{"compound": "hexagonal TmPtP", "space_group": "P-6m2", "system": "(0001) slab, terminated by a half-occupied layer of Tm, with PtP beneath", "method": "DFT (r2SCAN)", "outer atoms move out from slab middle (Tm) [Å]": -0.43}
{"compound": "orthorhombic Pt₃Ge₂", "space_group": "Cmcm", "system": "(100) slab, Pt₃Ge₂-terminated, with Pt₃Ge₂ beneath", "method": "DFT (r2SCAN)", "outer atoms move out from slab middle (Pt) [Å]": -0.15, "outer atoms move out from slab middle (Ge) [Å]": -0.08}
{"compound": "CrThS3", "space_group": "Pnma", "system": "(010) surface, ending in half a plane of Cr over S", "method": "DFT (r2SCAN)", "outer atoms move out from slab middle (Cr) [Å]": -1.08}
{"compound": "orthorhombic Ca₂Cu₂Ga", "space_group": "Immm", "system": "(011) slab, Ca-terminated, with Cu beneath", "method": "DFT (r2SCAN)", "outer atoms move out from slab middle (Ca) [Å]": 0.07}
{"compound": "orthorhombic BaNiF₄", "space_group": "Cmc2₁", "system": "(010) slab, F-terminated, with F and Ba beneath", "method": "r2SCAN+U", "outer atoms move out from slab middle (F) [Å]": -0.09}
{"compound": "YTiAs", "space_group": "P4/nmm", "system": "(001) surface, ending in Y over As", "method": "DFT (r2SCAN)", "outer atoms move out from slab middle (Y) [Å]": -0.13}
{"compound": "orthorhombic Sr₃Pd₂Ag₂Ge₄", "space_group": "Immm", "system": "(100) slab, Sr₃Pd₂Ag₂Ge₄-terminated, with Sr₃Pd₂Ag₂Ge₄ beneath", "method": "DFT (r2SCAN)", "outer atoms move out from slab middle (Ag) [Å]": 0.11, "outer atoms move out from slab middle (Ge) [Å]": 0.05, "outer atoms move out from slab middle (Pd) [Å]": -0.28}
{"compound": "monoclinic K₂Y₄Cu₄Se₉", "space_group": "C2/m", "system": "(100) slab, terminated by a half-occupied layer of Se, with K beneath", "method": "DFT (r2SCAN)", "outer atoms move out from slab middle (Se) [Å]": -0.33}
{"compound": "tetragonal CaCr₂P₂", "space_group": "I4/mmm", "system": "(103) slab, Cr-terminated, with P beneath", "method": "DFT (r2SCAN)", "outer atoms move out from slab middle (Cr) [Å]": -0.03}
{"compound": "rhombohedral Sc₃Rh₄Zn", "space_group": "R-3m", "system": "(11-20) slab, Sc₃Rh₄Zn-terminated, with Sc₃Rh₄Zn beneath", "method": "DFT (r2SCAN)", "outer atoms move out from slab middle (Sc) [Å]": 0.04, "outer atoms move out from slab middle (Rh) [Å]": -0.14, "outer atoms move out from slab middle (Zn) [Å]": -0.01}
{"compound": "pyrite-type RhSe₂", "system": "(110) slab, terminated by a half-occupied layer of Se, with RhSe and Se beneath", "method": "DFT (r2SCAN)", "outer atoms move out from slab middle (Se) [Å]": -0.11}
{"compound": "orthorhombic W₃O₇(PO₄)", "space_group": "P2₁2₁2₁", "system": "(001) slab, O-terminated, with WO, O, O and WO beneath", "method": "DFT (r2SCAN)", "outer atoms move out from slab middle (O) [Å]": 0.61}
{"compound": "orthorhombic Ba₂YGaTe₅", "space_group": "Cmc2₁", "system": "(100) slab, terminated by a half-occupied layer of Ba₂YGaTe₅, with Ba₂YGaTe₅ beneath", "method": "r2SCAN+rVV10", "outer atoms move out from slab middle (Ba) [Å]": -0.11, "outer atoms move out from slab middle (Y) [Å]": -0.52, "outer atoms move out from slab middle (Ga) [Å]": -0.53}